| crystal | symmetry | functional | remark | net moment [μB/formula unit] |
|---|---|---|---|---|
| Gd3YO6 | R-3 | DFT-HSE06 | - | 0.00 |
| B5 Be1 Y3 | P$\bar{6}$2m | DFT-r2SCAN | - | 0.00 |
| cubic Laves phase LuFe$_2$ | - | DFT-PBE | - | 3.02 |
| Cs3 Ni1 O5 Te1 | P$\bar{1}$ | DFT-r2SCAN | - | 1.0 |
| O8 Ti3 V1 | Cmmm | DFT-PBE | other calculations of this phase find no net moment | 1.00 |
| Hf1 Se6 Ta1 V1 | R3 | v2-sregTM | another spin order may be lower | 1.98 |
| Cl2 La2 O4 Re1 | Cmmm | r²SCAN+rVV10 | - | 0.00 |
| paramelaconite (Cu$_4$O$_3$) | - | DFT-PBE | - | 0.00 |
| InAlTe2 | I-42d | HSE06+D3 | - | 0.00 |
| Co4 Ni1 Pd1 | P$\bar{6}$m2 | DFT-r2SCAN | another spin order may be lower | 8.45 |
| RbIn7 | R-3m | DFT-r2SCAN | - | 0.00 |
| Ag2 Ge1 Hg1 S3 Se1 | Cm | r²SCAN+rVV10 | - | 0.00 |
| Ba2 P2 Sn1 | Pnma | r²SCAN+rVV10 | - | 0.00 |
| Nb1 O8 Ti3 | C2/m | DFT-PBE | - | 0.46 |
| TaCoRuPt | Pmmm | DFT-r2SCAN | - | 0.00 |
| Ce1 Cl6 Cs1 Rb2 | P2$_1$/c | r²SCAN+U | - | 1.0 |